Calculated properties

Q: What does rev-vdW-DF2 give for Ge2O2PtRb6S6 (P-1)?
A: The net magnetic moment is 0.00 μB per formula unit.

Task: estimate the optB86b-vdW result for silver bismuth oxide (AgBiO2) (Pca2_1).
Answer: net magnetic moment 0.00 μB per formula unit

Task: estimate the DFT-HSE06 result for cobalt titanium fluoride (CoTiF6) (Fm-3m) (remark: not the ground state).
Answer: net magnetic moment 3.00 μB per formula unit

Task: estimate the DFT-r2SCAN result for Co4O7S (I-4m2).
Answer: net magnetic moment 0.00 μB per formula unit

Task: estimate the DFT-r2SCAN result for niobium vanadium platinum boride (Nb4V6Pt5B18) (P-3m1).
Answer: net magnetic moment 0.00 μB per formula unit

Q: What does r²SCAN+rVV10 give for CrH(NH2)2 (Cmcm)?
A: The net magnetic moment is 0.00 μB per formula unit.

Task: estimate the DFT-r2SCAN result for NbCo (R-3m).
Answer: net magnetic moment 0.23 μB per formula unit

Task: estimate the DFT-PBE result for intermetallic Zr2VRe3 (P6_3/mmc).
Answer: net magnetic moment 0.00 μB per formula unit